Calculated properties

PBEsol+DMFT gives TiMoGe2Si2 (Amm2) a maximum long-time d-shell magnetic moment in the paramagnetic phase of 0.141 μ_B, a largest instantaneous d-electron local moment of 1.732 μ_B and a quasi-particle mass in units of the bare band mass of 1.101.

PBEsol+DMFT predicts that Mo4GeC2As (P-6m2, no. 187) (at the lattice parameters of Cr4GeC2As) has a maximum long-time d-shell magnetic moment in the paramagnetic phase of 0.102 μ_B, a largest instantaneous d-electron local moment of 1.731 μ_B and a quasi-particle mass in units of the bare band mass of 1.097.

PBEsol+DMFT gives the Mn-Zn compound MnZn (P4/mmm, no. 123) (at the lattice parameters of MnAl) a maximum long-time d-shell magnetic moment in the paramagnetic phase of 3.069 μ_B and a largest instantaneous d-electron local moment of 3.301 μ_B.

PBEsol+DMFT predicts that Co2Al2SiGe (P4/nmm, no. 129) ((2,2) superlattice) has a maximum long-time d-shell magnetic moment in the paramagnetic phase of 0.227 μ_B, a largest instantaneous d-electron local moment of 1.351 μ_B and a quasi-particle mass in units of the bare band mass of 1.371.

PBEsol+DMFT gives BaMn2NP (Cmcm, no. 63) (at 2.5 GPa) (remark: not the ground state) a maximum long-time d-shell magnetic moment in the paramagnetic phase of 2.057 μ_B and a largest instantaneous d-electron local moment of 2.751 μ_B.

PBEsol+DMFT gives vanadium on the Mn site in manganese rhodium antimonide (Mn2Rh3Sb) (P-3m1, no. 164) (1-in-12 replacement) a maximum long-time d-shell magnetic moment in the paramagnetic phase of 3.963 μ_B and a largest instantaneous d-electron local moment of 4.059 μ_B.

PBEsol+DMFT predicts that magnesium cobalt phosphide (MgCo6P4) (P-6m2, no. 187) has a maximum long-time d-shell magnetic moment in the paramagnetic phase of 0.163 μ_B, a largest instantaneous d-electron local moment of 1.369 μ_B and a quasi-particle mass in units of the bare band mass of 1.359.

PBEsol+DMFT gives the (110) facet of Cr-Al compound CrAl4 (I4/m, no. 87) (9.1 Å slab) a maximum long-time d-shell magnetic moment in the paramagnetic phase of 1.139 μ_B, a largest instantaneous d-electron local moment of 2.259 μ_B and a quasi-particle mass in units of the bare band mass of 1.982.

PBEsol+DMFT gives Cu2CrSiSe4 (I-42m, no. 121) a maximum long-time d-shell magnetic moment in the paramagnetic phase of 4.419 μ_B and a largest instantaneous d-electron local moment of 4.489 μ_B.

PBEsol+DMFT predicts that the Mn-Pt-Co compound MnPt2Co3 (C2/m, no. 12) (+0.75% uniaxial strain parallel to [010]) has a maximum long-time d-shell magnetic moment in the paramagnetic phase of 3.248 μ_B and a largest instantaneous d-electron local moment of 3.495 μ_B.

PBEsol+DMFT gives SrMo2SiGeC (P4mm, no. 99) a maximum long-time d-shell magnetic moment in the paramagnetic phase of 0.182 μ_B, a largest instantaneous d-electron local moment of 1.730 μ_B and a quasi-particle mass in units of the bare band mass of 1.155.

PBEsol+DMFT predicts that the (010) facet of Fe-Zn-Ga compound Fe4ZnGa (C2/m, no. 12) (4.0 Å slab) has a maximum long-time d-shell magnetic moment in the paramagnetic phase of 2.319 μ_B and a largest instantaneous d-electron local moment of 2.623 μ_B.

PBEsol+DMFT gives W5TiN6 (P3m1) a maximum long-time d-shell magnetic moment in the paramagnetic phase of 0.016 μ_B, a largest instantaneous d-electron local moment of 1.365 μ_B and a quasi-particle mass in units of the bare band mass of 1.006.

PBEsol+DMFT predicts that chromium hafnium arsenide (CrHfAs2) (P-3m1, no. 164) (+2% equibiaxial strain in (0001), other strain components zero) has a maximum long-time d-shell magnetic moment in the paramagnetic phase of 3.430 μ_B and a largest instantaneous d-electron local moment of 3.658 μ_B.

PBEsol+DMFT predicts that the Co-Pd-Ni compound CoPd2Ni2 (I4mm, no. 107) has a maximum long-time d-shell magnetic moment in the paramagnetic phase of 1.634 μ_B and a largest instantaneous d-electron local moment of 1.899 μ_B.

PBEsol+DMFT predicts that the Ti-Mn-Ga compound TiMn2Ga (Fm-3m, no. 225) (at the lattice parameters of WMn2Ga) has a maximum long-time d-shell magnetic moment in the paramagnetic phase of 1.983 μ_B, a largest instantaneous d-electron local moment of 2.716 μ_B and a quasi-particle mass in units of the bare band mass of 3.920.